r2SCAN+rVV10 gives Ca4 Sn1 Te5 (I4/mmm, no. 139) a shear modulus of 26.9 GPa, a Young's modulus of 66.7 GPa, a Poisson ratio of 0.24, a density of 4.75 g/cm³, a hydrostatic bulk modulus of 42.6 GPa and a universal anisotropy index of 1.0.
r2SCAN+rVV10 gives C6H8CdN10O2 (Fdd2, no. 43) an electrons per atom (filled shells, N 2p) of 3.5, a band centre from the valence band top (filled shells, N 2p) of -4.24 eV, an electrons per atom (filled shells, H 1s) of 0.6 and a band centre from the valence band top (filled shells, H 1s) of -5.02 eV.
r2SCAN meta-GGA predicts that Ca2IrGa2 (C2/c) has a field gradient Vzz (Ca) of -0.86 ×10²¹ V/m², a field gradient's asymmetry (Ca) of 0.74, a quadrupole coupling size (Ca) of 0.850 MHz, a highest NQR line (Ca) of 0.172 MHz, a field gradient Vzz (Ga) of -10.9 ×10²¹ V/m² and a field gradient's asymmetry (Ga) of 0.59.
r2SCAN+U shifted to the HSE06 gap predicts that Co1 Mn1 O4 (P-1, no. 2) has a theoretical onset above band gap of 0.40 eV, an onset of direct absorption at 10 per μm of 1.95 eV, a direct absorption at 589 nm of 21 per μm and an efficiency of an ideal solar cell 0.5 μm thick by direct absorption of 19.3 %.
r2SCAN meta-GGA predicts that HfCoC (P-62m) has a quadrupole coupling size (Co) of 5.68 MHz and a highest NQR line (Co) of 1.22 MHz.
r2SCAN+U and HSE06 gives Cu3Fe4V6O24 (P1) (remark: signs depend on the cell's orientation) a piezoelectric stress coefficient (e11) of -0.12 C/m², a piezoelectric stress coefficient (e12) of 0.00 C/m², a piezoelectric stress coefficient (e13) of 0.02 C/m², a piezoelectric stress coefficient (e14) of 0.03 C/m², a piezoelectric stress coefficient (e15) of -0.02 C/m² and a piezoelectric stress coefficient (e16) of -0.03 C/m².
r2SCAN meta-GGA predicts that Ni82Si6B6P6 amorphous alloy (remark: a learned potential made the glass) has a density of 8.335 g/cm³, a mean coordination of 11.983, a mean bond length of 2.434 Å and a formation energy of -0.140 eV/atom.
r2SCAN+SOC predicts that holes in zinc selenate (ZnSeO4) (Cmcm, no. 63) has a Seebeck coefficient at 600 K (doping 1e+18 per cm³) of 742 μV/K, a Seebeck coefficient at 600 K (doping 1e+19 per cm³) of 544 μV/K, a Seebeck coefficient at 600 K (doping 1e+20 per cm³) of 347 μV/K and a Seebeck coefficient at 600 K (doping 1e+21 per cm³) of 165 μV/K.
r2SCAN meta-GGA gives Au1 Pd6 Zn2 (P42/mnm, no. 136) a theoretical band gap of 0.00 eV.
r2SCAN+rVV10 gives the 119Sn Mössbauer spectrum of Rb1 Sb1 Se3 Sn1 (P21/m, no. 11) an isomer shift against CaSnO3 or SnO2 (Sn) of 2.79 mm/s, a quadrupole splitting (Sn) of 0.92 mm/s, a field gradient Vzz (Sn) of -11.1 ×10²¹ V/m² and a field gradient's asymmetry (Sn) of 0.06.
HSE06 hybrid DFT predicts that Mg2 S3 Sn1 (P3m1, no. 156) has a formation energy of -1.03 eV per atom.
r2SCAN shifted to the HSE06 gap predicts that Li3Pu2TiS6 (C2/m) has a theoretical onset above band gap of 0.31 eV, an onset of direct absorption at 10 per μm of 1.81 eV, a direct absorption at 589 nm of 29 per μm and an efficiency of an ideal solar cell 0.5 μm thick by direct absorption of 22.8 %.